Computed values

formula & space group & theory & net moment [μB/formula unit] \\
\hline
RbLiS2O7 & #2 & r2SCAN & 0.00 \\